First-principles data

When AsNbSn (P4/nmm, No. 129) is calculated with PBEsol, the bulk modulus is 129 GPa.

When BaS4Sr3 (P4/mmm, No. 123) is calculated with r2SCAN+rVV10, the bulk modulus is 52 GPa.

When CuLiP2Sr2 (Pmm2, No. 25) (1/1 superlattice) is calculated with r2SCAN, the bulk modulus is 56 GPa.

We ran r2SCAN on C2Hf4STe (P-6m2, No. 187) and found that its bulk modulus is 164 GPa.

When AsLiO4Rb2 (Cmc2_1, No. 36) is calculated with r2SCAN, the bulk modulus is 39 GPa.

We ran PBEsol on Ca2GaSiZn2 (P-6m2, No. 187) and found that its bulk modulus is 55 GPa.

When CsNiO2 (C2/m) is calculated with r2SCAN, the bulk modulus is 36 GPa.

When CsI5Zn2 (C2, No. 5) is calculated with PET-OMat-S (machine-learned potential), the bulk modulus is 5 GPa.

We ran r2SCAN on Cu15Si4 (I-43d) and found that its bulk modulus is 164 GPa.

We ran r2SCAN on HfO8Ta2Zn (C2/c, No. 15) and found that its bulk modulus is 172 GPa.

When CoMnScSi2 (I-4m2, No. 119) is calculated with r2SCAN, the bulk modulus is 141 GPa.

We ran PET-OMat-S (machine-learned potential) on B2GaInP4 (C2, No. 5) (C2 ordering) and found that its bulk modulus is 99 GPa.

We ran r2SCAN on Cu2DyGe2 (I4/mmm, No. 139) and found that its bulk modulus is 113 GPa.

We ran PBEsol on Cd3Hg2S4Te (Imm2, No. 44) and found that its bulk modulus is 56 GPa.

When Au2Mg7Sn (I4/mmm, No. 139) is calculated with r2SCAN, the bulk modulus is 57 GPa.

We ran r2SCAN+D4 on Bi6PtTe2 (P-3m1, No. 164) and found that its bulk modulus is 32 GPa.

When As2CdGeRb (P-1, No. 2) is calculated with r2SCAN+rVV10, the bulk modulus is 29 GPa.

We ran r2SCAN on Cd2N3Ti4 (R-3m, No. 166) and found that its bulk modulus is 162 GPa.

When AgBa2O4 (I4/mmm, No. 139) is calculated with r2SCAN, the bulk modulus is 101 GPa.

We ran PBEsol on Cd3N2 (P6_3/mmc, No. 194) and found that its bulk modulus is 108 GPa.

When Ge2IrRh (Pmn2_1, No. 31) is calculated with r2SCAN, the bulk modulus is 177 GPa.

When AgCl6InRb (C2, No. 5) is calculated with PET-OMat-S (machine-learned potential), the bulk modulus is 13 GPa.

We ran r2SCAN on H2KO4P (P2_1/c, No. 14) and found that its bulk modulus is 26 GPa. When H2KO4P (tetragonal, I-42d) is measured, the bulk modulus is 27 GPa (298 K, Reuss value from single-crystal elastic constants).

We ran r2SCAN on AgCuPd6 (P4/mmm, No. 123) and found that its bulk modulus is 167 GPa.